First-principles data

r²SCAN+U predicts that MoNdBa2O6 (space group C2/m) (remark: 4f levels left out) has an energy above the convex hull of 4 meV/atom, a crystal density of 6.47 g/cc and a total magnetic moment μ_tot excluding 4f electrons of 0.00 μB per formula unit.
r²SCAN+rVV10 predicts that C21H12Cl2N2O3 (space group P-1) has an energy above the convex hull of 315 meV/atom, a cohesive energy of 5.38 eV atom⁻¹ and a crystal density of 1.64 g/cc.
DFT-r2SCAN gives UCeK2N4 (space group P2/m) an energy above the convex hull of 0.0 meV/atom, a cohesive energy of 4.96 eV atom⁻¹, a crystal density of 6.09 g/cc and a formation enthalpy with spin-orbit coupling of -1.203 eV atom⁻¹.
DFT-r2SCAN gives IrCuAcO5 (space group P-1) an energy above the convex hull of 17 meV/atom, a cohesive energy of 5.36 eV atom⁻¹, a crystal density of 9.25 g/cc and a formation enthalpy with spin-orbit coupling of -1.773 eV atom⁻¹.
DFT-r2SCAN predicts that SrAl4O7 (strontium dialuminate) (space group Pmn21) has an energy above the convex hull of 81 meV/atom, a cohesive energy of 6.25 eV atom⁻¹ and a crystal density of 3.20 g/cc. When SrAl4O7 (β, orthorhombic, Cmme) is measured, the density is 4.84 g/cm³ (single crystal, X-ray density, phase prepared at high pressure).
r²SCAN+U predicts that SrNiF4 (space group P21/c) has an energy above the convex hull of 20 meV/atom and a crystal density of 4.53 g/cc.
r²SCAN+U gives Ti4Fe2Ba2O13 (space group C2/m) an energy above the convex hull of 7 meV/atom and a crystal density of 4.85 g/cc.
DFT-r2SCAN predicts that AgCuS (space group Fddd) has an energy above the convex hull of 58 meV/atom, a cohesive energy of 3.38 eV atom⁻¹ and a crystal density of 5.99 g/cc. Measurements on AgCuS (stromeyerite, Cmcm) find a density of 6.26 g/cm³ (from X-ray cell).
r²SCAN+rVV10 predicts that C17H13FO2 (space group P-1) has an energy above the convex hull of 211 meV/atom, a cohesive energy of 5.26 eV atom⁻¹ and a crystal density of 1.47 g/cc.
r²SCAN+rVV10 gives RaYBr5 (space group C2/c) an energy above the convex hull of 8 meV/atom, a cohesive energy of 4.21 eV atom⁻¹, a crystal density of 5.51 g/cc and a formation enthalpy with spin-orbit coupling of -2.283 eV atom⁻¹.
DFT-r2SCAN predicts that IrRh3K4S8 (space group R-3m) has an energy above the convex hull of 0.0 meV/atom, a cohesive energy of 4.08 eV atom⁻¹, a crystal density of 4.75 g/cc, a formation enthalpy with spin-orbit coupling of -0.929 eV atom⁻¹ and a cohesive energy including spin-orbit coupling of 3.99 eV atom⁻¹.
r²SCAN+U predicts that RaW(PO4)2 (space group C2/m) has an energy above the convex hull of 0.0 meV/atom and a crystal density of 5.64 g/cc.
r²SCAN+rVV10 predicts that C11H21NO4 (space group P21) has an energy above the convex hull of 119 meV/atom, a cohesive energy of 4.41 eV atom⁻¹ and a crystal density of 1.35 g/cc.
r²SCAN+rVV10 predicts that C18H16N2O4 (space group P-1) has an energy above the convex hull of 213 meV/atom, a cohesive energy of 5.13 eV atom⁻¹ and a crystal density of 1.47 g/cc.
r²SCAN+U gives FrMoS2O8 (space group P-3) an energy above the convex hull of 0.0 meV/atom, a crystal density of 4.31 g/cc and a formation enthalpy with spin-orbit coupling of -1.854 eV atom⁻¹.
r²SCAN+rVV10 gives BaSrAu (space group C2/m) an energy above the convex hull of 44 meV/atom, a cohesive energy of 3.16 eV atom⁻¹, a crystal density of 5.18 g/cc and a formation enthalpy with spin-orbit coupling of -0.499 eV atom⁻¹.
r²SCAN+U predicts that MoLiFr2F6 (space group Fm-3m) has an energy above the convex hull of 32 meV/atom, a crystal density of 6.41 g/cc and a formation enthalpy with spin-orbit coupling of -2.947 eV atom⁻¹.
r²SCAN+rVV10 gives IrBaSi (space group P4/nmm) an energy above the convex hull of 0.0 meV/atom and a crystal density of 7.18 g/cc.
r²SCAN+rVV10 gives Y3TmLi4Te8 (space group R-3m) (remark: 4f levels left out) an energy above the convex hull of 1 meV/atom, a crystal density of 5.46 g/cc and a formation enthalpy with spin-orbit coupling of -1.512 eV atom⁻¹.
DFT-r2SCAN gives VPuO5 (space group C2/c) an energy above the convex hull of 44 meV/atom, a cohesive energy of 5.89 eV atom⁻¹, a crystal density of 5.59 g/cc and a formation enthalpy with spin-orbit coupling of -2.782 eV atom⁻¹.
DFT-r2SCAN gives Sn4AuK3 (space group Pmmn) an energy above the convex hull of 0.0 meV/atom, a cohesive energy of 2.76 eV atom⁻¹, a crystal density of 4.51 g/cc and a formation enthalpy with spin-orbit coupling of -0.387 eV atom⁻¹.
r²SCAN+U gives LiZnFeF6 (space group P321) an energy above the convex hull of 0.0 meV/atom and a crystal density of 4.20 g/cc.
r²SCAN+U gives PuLa3O7 (space group Cmcm) an energy above the convex hull of 0.0 meV/atom and a crystal density of 7.23 g/cc.
r²SCAN+rVV10 predicts that TlNCl (space group Immm) has an energy above the convex hull of 48 meV/atom, a cohesive energy of 3.60 eV atom⁻¹, a crystal density of 5.00 g/cc and a formation enthalpy with spin-orbit coupling of -0.721 eV atom⁻¹.
DFT-r2SCAN predicts that CuSO4 (copper sulphate) (space group C2/c) has an energy above the convex hull of 6 meV/atom, a cohesive energy of 4.25 eV atom⁻¹ and a crystal density of 3.45 g/cc. Experimentally, CuSO4 (Pnma) has a cohesive energy of 4.1201 eV per atom (298.15 K, atomisation enthalpy at 298 K). Experimentally, CuSO4 (chalcocyanite, Pnma) has a density of 3.89 g/cm³ (calculated from the cell, X-ray cell).
r²SCAN+rVV10 gives PaInLi2Br8 (space group P2/m) an energy above the convex hull of 100 meV/atom, a cohesive energy of 3.47 eV atom⁻¹, a crystal density of 4.24 g/cc and a formation enthalpy with spin-orbit coupling of -1.424 eV atom⁻¹.
r²SCAN+U gives VLi2Br4 (space group Cmmm) an energy above the convex hull of 3 meV/atom and a crystal density of 3.89 g/cc.
r²SCAN+rVV10 predicts that Sr6P3N (space group R-3) has an energy above the convex hull of 55 meV/atom, a cohesive energy of 3.83 eV atom⁻¹ and a crystal density of 3.37 g/cc.
r²SCAN+rVV10 gives Cd3Ag2Cl8 (space group C2/m) an energy above the convex hull of 16 meV/atom, a cohesive energy of 2.78 eV atom⁻¹ and a crystal density of 4.42 g/cc.
r²SCAN+U gives NiRaO2 (space group Cmcm) an energy above the convex hull of 0.0 meV/atom, a crystal density of 7.87 g/cc and a formation enthalpy with spin-orbit coupling of -1.919 eV atom⁻¹.
DFT-r2SCAN predicts that Ca2Na2F7 (space group P-4m2) has an energy above the convex hull of 62 meV/atom, a cohesive energy of 4.46 eV atom⁻¹ and a crystal density of 2.86 g/cc.
r²SCAN+rVV10 predicts that C20H14O2S2 (space group C2/c) has an energy above the convex hull of 196 meV/atom, a cohesive energy of 5.29 eV atom⁻¹ and a crystal density of 1.50 g/cc.